DFT results

Crystal  Space group  Functional  Remark  Formation energy [eV per atom]  expt.
V2CGe MAX phase  -  hybrid DFT (HSE06)  doubtful: it includes the strain energy of another functional's geometry  -0.6  -
cubic Pd4Li3Te  Im-3m, #229  r²SCAN+rVV10  -  -0.5  -
rhombohedral Al2NP  R3m, #160  DFT (LDA)  -  -0.8  -
MoPd3Se8  R-3  SevenNet-l3i5 (machine-learned potential)  -  -0.3  -
monoclinic Pb2Li2S3  C2/m, #12  DFT-PBEsol  -  -0.9  -
tetragonal PbSr4O5  I4, #79  DFT-PBEsol  -  -2.5  -
rock-salt strontium telluride  -  r²SCAN+rVV10  -  -2.0  -
tetragonal ZnTiLa2As2O2  P-4m2, #115  SevenNet-l3i5 (machine-learned potential)  -  -1.9  -
triclinic InSe3  P1, #1  HSE06+D3  -  -0.3  -
tetragonal LiCmCl4  I41/a, #88  DFT (r2SCAN)  -  -2.4  -
cubic Fe21W2B6  Fm-3m, #225  DFT (r2SCAN)  -  -0.1  -
zinc-blende cadmium selenide  -  HSE06+D3  -  -0.7  CdSe (α, P63mc): formation enthalpy -142.6 kJ/mol (298.15 K, Knudsen/torsion effusion)
BaMg2PtAu  I4mm  hybrid DFT (HSE06)  -  -0.7  -
orthorhombic BiMg14Ca  Amm2, #38  DFT (r2SCAN)  -  0.0  -
trigonal Mo4MnCoNiB7N7S8Cl6  P3, #143  r²SCAN+rVV10  -  -1.2  -
UNi4Sn  F-43m  DFT (r2SCAN)  doubtful  -0.2  -
orthorhombic ZrSc4N5  Immm, #71  DFT (r2SCAN)  -  -2.2  -
rhombohedral AlPdAg2Sc4  R-3m, #166  AM05  doubtful: it includes the strain energy of another functional's geometry  -0.5  -
trigonal Al2Pd2AgNi  P3m1, #156  DFT-PBEsol  -  -0.6  -
rock-salt BaS  Fm-3m  hybrid DFT (HSE06)  -  -2.3  formation enthalpy -2.38 eV/atom (298 K)
Rb2In2(Te4O10)(TeO3)2  P-1  DFT (r2SCAN)  -  -1.4  -
Sr2Mg2As2Se  R-3m  DFT (r2SCAN)  -  -1.5  -
orthorhombic Sn4Cd3ZnBa4  Imm2, #44  r²SCAN+SOC  doubtful: it includes the strain energy of another functional's geometry  -0.7  -
trigonal UAcCeS6  P-31c, #163  r²SCAN+rVV10  -  -1.9  -